{"formula": "Mg2Rh2In", "sg": "#71", "xc": "r²SCAN", "E_hull [meV atom⁻¹]": 114, "cohesive energy [eV per atom]": 3.75, "DOS at the Fermi level [per eV per atom]": 0.30, "Sommerfeld parameter γ from the bare DOS at EF [mJ/(mol K²)]": 3.50, "crystallographic density Dx [g cm⁻³]": 6.90}
{"formula": "Mg3Cu4P4", "sg": "#71", "xc": "r²SCAN", "E_hull [meV atom⁻¹]": 91, "cohesive energy [eV per atom]": 3.47, "DOS at the Fermi level [per eV per atom]": 0.21, "Sommerfeld parameter γ from the bare DOS at EF [mJ/(mol K²)]": 5.4, "crystallographic density Dx [g cm⁻³]": 4.68}
{"formula": "Ce2Sm2C2I2Br3", "sg": "#12", "xc": "r²SCAN+rVV10", "E_hull [meV atom⁻¹]": 0.0, "DOS at the Fermi level [per eV per atom]": 0.18, "Sommerfeld parameter γ from the bare DOS at EF [mJ/(mol K²)]": 4.7, "crystallographic density Dx [g cm⁻³]": 5.85, "total magnetization excluding the 4f moments of samarium [μB per formula unit]": 2.14, "formation energy with SOC [eV per atom]": -1.490}
{"formula": "La2MgGa4Al3", "sg": "#115", "xc": "r²SCAN", "E_hull [meV atom⁻¹]": 25, "cohesive energy [eV per atom]": 3.70, "DOS at the Fermi level [per eV per atom]": 0.34, "Sommerfeld parameter γ from the bare DOS at EF [mJ/(mol K²)]": 8.1, "crystallographic density Dx [g cm⁻³]": 5.22}